Computed values

Q: What does r²SCAN+rVV10 give for amorphous As50Ga17Se33 (remark: a learned potential made the glass)?
A: The electronic dielectric constant is 10.4 and the static dielectric constant is 16.3.

Q: What does r²SCAN+rVV10 give for amorphous Bi49Ti31Nb20 oxide (remark: a learned potential made the glass)?
A: The electronic dielectric constant is 5.33 and the static dielectric constant is 31.7.

Q: What does r²SCAN+rVV10 give for amorphous AlSiHfO$_x$N$_y$ (Al:Si:Hf = 49:28:23, O:N = 57:43) (remark: a learned potential made the glass)?
A: The electronic dielectric constant is 3.92 and the static dielectric constant is 12.6.

Task: estimate the r²SCAN+rVV10 result for amorphous Ga$_{0.65}$In$_{0.27}$Zn$_{0.08}$O$_{1.46}$ (remark: a learned potential made the glass).
Answer: electronic dielectric constant 3.89 and static dielectric constant 14.6

Task: estimate the r²SCAN+rVV10 result for amorphous Si87Ca13 oxynitride with 43% N (remark: a learned potential made the glass).
Answer: electronic dielectric constant 3.04 and static dielectric constant 7.41

Task: estimate the r²SCAN+rVV10 result for amorphous In$_{0.4}$Ga$_{0.32}$Zn$_{0.28}$O$_{1.36}$ (remark: a learned potential made the glass).
Answer: electronic dielectric constant 4.17 and static dielectric constant 14.1

Q: What does r²SCAN+rVV10 give for amorphous SiZrO$_x$N$_y$ (Si:Zr = 75:25, O:N = 44:56) (remark: a learned potential made the glass)?
A: The electronic dielectric constant is 4.03 and the static dielectric constant is 10.5.

Q: What does r²SCAN+rVV10 give for amorphous In$_{0.42}$Si$_{0.3}$Mg$_{0.14}$Zn$_{0.14}$O$_{1.51}$ (remark: a learned potential made the glass)?
A: The electronic dielectric constant is 3.39 and the static dielectric constant is 11.3.